| Formula | Space group | Theory | Remark | Volume of the conventional unit cell (6 atoms) [Å³] |
|---|---|---|---|---|
| RhCo5 | P-62m | HSE12 | doubtful: it relaxed to a cell whose proportions differ from the given one's by over 8% | 77.35 |